C4H4CdCl2N6 in C2/c by r²SCAN+rVV10 => b-axis hole mass m_h,b 2.2 m_e, hole effective mass along c 3.4 m_e